DFT results

compound, symmetry, method, ΔHf [eV/atom]
VCr3B8, Pm, GGA-PBEsol, -0.51